{"formula": "(111) Ru₃Hf surface", "sg": "Pm3̄m, no. 221", "xc": "r²SCAN", "WF [eV]": 4.47}
{"formula": "(100) Al₅Co₄Ir surface", "sg": "Cmmm, no. 65", "case": "8.1 Å film", "xc": "HSE", "WF [eV]": 4.72}
{"formula": "Sc3HfAl8", "sg": "R3m", "case": "(10-11) surface, ending in half a plane of Al over Sc, 3 Al, Sc, Al and Hf", "xc": "r²SCAN", "WF [eV]": 3.91}
{"formula": "(001) Ti₃B₃N surface", "sg": "Cmcm, no. 63", "case": "7.5 Å film", "xc": "HSE", "WF [eV]": 3.81}
{"formula": "InTe", "case": "neutral V_In in a sheet, 36-atom cell", "xc": "HSE", "remark": "doubtful", "WF [eV]": 5.62}
{"formula": "(112̄1) hcp Zr surface", "lab value": "Zr (α, P63/mmc): work function = 4.05 eV", "xc": "r2SCAN+rVV10", "WF [eV]": 3.43}
{"formula": "(001) In₅Ag₂Mg₄ surface", "sg": "P2/m, no. 10", "case": "top layer In, then Ag", "xc": "r²SCAN", "WF [eV]": 4.13}
{"formula": "(110) Heusler GaCu₂Sc surface", "sg": "Fm3̄m, no. 225", "case": "8.6 Å film", "xc": "WC", "WF [eV]": 3.55}
{"formula": "Mo₂WSe₄Te₂", "case": "As_Se (site 2 of 4) in a sheet, 1 in 12", "xc": "MS0", "remark": "doubtful", "WF [eV]": 5.59}
{"formula": "(010) Co₅Si surface", "sg": "Pmmn, no. 59", "case": "top layer CoSi, then 2 Co", "xc": "r²SCAN", "WF [eV]": 4.48}
{"formula": "La2CuSbS6", "sg": "P21/c", "case": "(001) surface, ending in half a plane of S over CuSb", "xc": "r²SCAN", "WF [eV]": 5.46}
{"formula": "(112) Au₃Ca₅ surface", "sg": "I4/mcm, no. 140", "xc": "r²SCAN", "WF [eV]": 2.75}
{"formula": "(112̄0) Bi₃Sn surface", "sg": "R3̄m, no. 166", "case": "top layer half a plane of SnBi, then 2 Bi", "xc": "r2SCAN+rVV10", "WF [eV]": 4.25}
{"formula": "(010) CuAl₂ surface", "sg": "P2₁/m, no. 11", "case": "9.7 Å film", "xc": "HSE", "WF [eV]": 4.34}
{"formula": "(001) Mn₂CrGeC surface", "sg": "I4/mcm, no. 140", "case": "top layer C, then 2 Mn", "xc": "r²SCAN", "WF [eV]": 4.51}
{"formula": "(100) Ga₇Pd₃ surface", "sg": "Im3̄m, no. 229", "case": "top layer half a plane of Ga, then PdGa₄", "xc": "r²SCAN", "WF [eV]": 4.35}
{"formula": "Ti2Fe3Pt4", "sg": "C2/m", "case": "(001) surface, 15.3 Å film", "xc": "HSE", "remark": "doubtful", "WF [eV]": 4.16}
{"formula": "Ti2Pd2GaBi", "sg": "I-42d", "case": "(110) surface, 6.5 Å film", "xc": "optB88-vdW", "WF [eV]": 4.17}
{"formula": "(101) OsNiSb₄ surface", "sg": "P2/m, no. 10", "xc": "r2SCAN+rVV10", "WF [eV]": 4.52}
{"formula": "(100) Pd₄TiHf₂As₄ surface", "sg": "Pm, no. 6", "case": "top layer Ti, then Pd", "xc": "r²SCAN", "WF [eV]": 3.41}
{"formula": "(110) SnIr₆ScB surface", "sg": "F4̄3m, no. 216", "xc": "r²SCAN", "WF [eV]": 4.62}
{"formula": "Ag9Cu", "sg": "P4/m", "case": "(110) surface, 9.0 Å film", "xc": "HSE", "remark": "doubtful: the cell, or its vacuum, may be too small for this result", "WF [eV]": 4.11}
{"formula": "L12 Ni3Pd", "sg": "Pm-3m", "case": "(111) surface, ending in Ni3Pd over Ni3Pd", "xc": "r²SCAN", "WF [eV]": 4.73}
{"formula": "(101̄1) ordered Y₂Mg₀.₅Zn₀.₅Ag surface", "sg": "R3̄m, no. 166", "case": "top layer Y, then Ag, Y and Zn", "xc": "r²SCAN", "WF [eV]": 3.07}